Simulation summary

HSE06 + SOC run on SrVO2(PO4) in P21/c, holes (remark: The holes are so heavy that they may hop rather than move in bands, which the calculation assumes) finished: Seebeck coefficient S at T = 300 K and doping concentration 1e+18 cm⁻³ = 671 uV/K, Seebeck coefficient S at T = 300 K and doping concentration 1e+19 cm⁻³ = 473 uV/K, Seebeck coefficient S at T = 300 K and doping concentration 1e+20 cm⁻³ = 278 uV/K, Seebeck coefficient S at T = 300 K and doping concentration 1e+21 cm⁻³ = 109 uV/K
HSE06 + SOC run on Ba2InSbSe5 in Cmc21, holes in the valence band finished: Seebeck coefficient S at T = 300 K and doping concentration 1e+18 cm⁻³ = 515 uV/K, Seebeck coefficient S at T = 300 K and doping concentration 1e+19 cm⁻³ = 321 uV/K, Seebeck coefficient S at T = 300 K and doping concentration 1e+20 cm⁻³ = 148 uV/K, Seebeck coefficient S at T = 300 K and doping concentration 1e+21 cm⁻³ = 24 uV/K
HSE06 + SOC run on Ca(AsF6)2 in P-4m2, holes in the valence band (remark: The holes are so heavy that they may hop rather than move in bands, which the calculation assumes) finished: Seebeck coefficient S at T = 300 K and doping concentration 1e+18 cm⁻³ = 775 uV/K, Seebeck coefficient S at T = 300 K and doping concentration 1e+19 cm⁻³ = 577 uV/K, Seebeck coefficient S at T = 300 K and doping concentration 1e+20 cm⁻³ = 379 uV/K, Seebeck coefficient S at T = 300 K and doping concentration 1e+21 cm⁻³ = 187 uV/K
r2SCAN + SOC run on B20 RuSi, n-type carriers (remark: The undoped crystal's own electrons and holes change the coefficient by 10 μV/K or more up to 10¹⁹ per cm³ at 300 K, up to 10²¹ at 600 K and up to 10²¹ at 900 K, and the second set's often at heavier doping and lower temperature too. Those values hang on the gap, and on giving electrons and holes the same relaxation time. HSE06 gives these bands a gap of 0.64 eV) finished: Seebeck coefficient S at T = 300 K and doping concentration 1e+18 cm⁻³ = -148 uV/K, Seebeck coefficient S at T = 300 K and doping concentration 1e+19 cm⁻³ = -351 uV/K, Seebeck coefficient S at T = 300 K and doping concentration 1e+20 cm⁻³ = -382 uV/K, Seebeck coefficient S at T = 300 K and doping concentration 1e+21 cm⁻³ = -192 uV/K
HSE06 + SOC run on 15R-SiC in R3m, holes in the valence band finished: Seebeck coefficient S at T = 300 K and doping concentration 1e+18 cm⁻³ = 603 uV/K, Seebeck coefficient S at T = 300 K and doping concentration 1e+19 cm⁻³ = 405 uV/K, Seebeck coefficient S at T = 300 K and doping concentration 1e+20 cm⁻³ = 214 uV/K, Seebeck coefficient S at T = 300 K and doping concentration 1e+21 cm⁻³ = 62 uV/K
HSE06 + SOC run on Ca4BiAsO in I4mm, holes in the valence band finished: Seebeck coefficient S at T = 300 K and doping concentration 1e+18 cm⁻³ = 371 uV/K, Seebeck coefficient S at T = 300 K and doping concentration 1e+19 cm⁻³ = 187 uV/K, Seebeck coefficient S at T = 300 K and doping concentration 1e+20 cm⁻³ = 67 uV/K, Seebeck coefficient S at T = 300 K and doping concentration 1e+21 cm⁻³ = 29 uV/K
r2SCAN + SOC run on Au3ScO6 in P-1, holes in the valence band (remark: The undoped crystal's own electrons and holes change the coefficient by 10 μV/K or more up to 10¹⁸ per cm³ at 900 K, and the second set's often at heavier doping and lower temperature too. Those values hang on the gap, and on giving electrons and holes the same relaxation time. r2SCAN usually makes a gap too narrow. HSE06 gives these bands a gap of 2.52 eV) finished: Seebeck coefficient S at T = 300 K and doping concentration 1e+18 cm⁻³ = 605 uV/K, Seebeck coefficient S at T = 300 K and doping concentration 1e+19 cm⁻³ = 408 uV/K, Seebeck coefficient S at T = 300 K and doping concentration 1e+20 cm⁻³ = 218 uV/K, Seebeck coefficient S at T = 300 K and doping concentration 1e+21 cm⁻³ = 95 uV/K
r2SCAN + SOC run on MgZnS2 in Pmc21, holes in the valence band finished: Seebeck coefficient S at T = 300 K and doping concentration 1e+18 cm⁻³ = 622 uV/K, Seebeck coefficient S at T = 300 K and doping concentration 1e+19 cm⁻³ = 425 uV/K, Seebeck coefficient S at T = 300 K and doping concentration 1e+20 cm⁻³ = 238 uV/K, Seebeck coefficient S at T = 300 K and doping concentration 1e+21 cm⁻³ = 94 uV/K